According to PBEsol+DMFT, NiSe₂(001) (I4₁/amd) (9.7 Å thick) has an electronic specific heat coefficient of 7.317 mJ/(mol K²).
At the PBEsol+DMFT level, In₄Co (Pm3̄m) shows an electronic specific heat coefficient of 6.150 mJ/(mol K²).
According to PBEsol+DMFT, GaIrRuV (F4̄3m) (at p = 1.5 GPa) has an electronic specific heat coefficient of 19.576 mJ/(mol K²).
According to PBEsol+DMFT, Fe3IrSi4 (R3) has an electronic specific heat coefficient of 32.256 mJ/(mol K²).
According to PBEsol+DMFT, AlGa₃Co₄ (P4/mmm) has an electronic specific heat coefficient of 13.392 mJ/(mol K²).
At the PBEsol+DMFT level, Sn₃AuNi₄ (P4/mmm) shows an electronic specific heat coefficient of 9.992 mJ/(mol K²).
At the PBEsol+DMFT level, CuYO₃ (Pm3̄m) (keeping the LaCuO₃ lattice) shows an electronic specific heat coefficient of 3.360 mJ/(mol K²).
At the PBEsol+DMFT level, RhFe₄La₂B₄ (Fmmm) shows an electronic specific heat coefficient of 61.07 mJ/(mol K²).
At the PBEsol+DMFT level, Ti4PtZn (Cmmm) shows an electronic specific heat coefficient of 12.972 mJ/(mol K²).
According to PBEsol+DMFT, Na2ScTiSe4 (P2/m) has an electronic specific heat coefficient of 41.304 mJ/(mol K²).
At the PBEsol+DMFT level, NiCa₆As₂(101̄0) (P6̄2m) (13.6 Å thick) shows an electronic specific heat coefficient of 7.290 mJ/(mol K²).
At the PBEsol+DMFT level, the (10-11) surface of RuCo6 (R-3) (8.3 Å film) shows an electronic specific heat coefficient of 128.94 mJ/(mol K²).